crystal; symmetry; system; functional; result
CuGe3; P-3m1, trigonal; -; r2SCAN; "density 5.87 g/cm³; energy above competing phases 72 meV/atom; cohesive energy 3.81 eV/atom; states at Fermi level 0.11 per eV per atom"
NaSnF2Cl(001) surface; P21/m, monoclinic; 7.7 Å film; vdW-DF3-opt2; surface ionization energy 6.15 eV
Ba2ZrGeO6; P4/mmm, tetragonal; -; SevenNet-0 (machine-learned potential); volume 13.9 Å³ per atom
Nb4ZnGaC2; P-6m2, hexagonal; -; r2SCAN; mean interband ε2 from 800 to 2500 nm 34
SnPtS4; P-3m1, trigonal; -; r2SCAN+D3(BJ); formation energy -0.54 eV per atom
C3H16N6O2S3; C2/c, monoclinic; -; r2SCAN+rVV10; "electron mass (normal to the bc plane) 2.3 m_e; electron mass (along b) 2.9 m_e; electron mass (along c) 14 m_e"
CsCeSiSe4; P212121, orthorhombic; -; r2SCAN+rVV10; "other spins edge below the valence band top 1.08 eV; other spins edge above the conduction band bottom 0.69 eV"
ScIn4N5; I4/m; (100) surface, 10.9 Å film; r2SCAN; "mean distance to the nearest neighbour 2.220 Å; distance between the film's outermost nuclei 10.31 Å; shortest distance between two atoms 2.135 Å"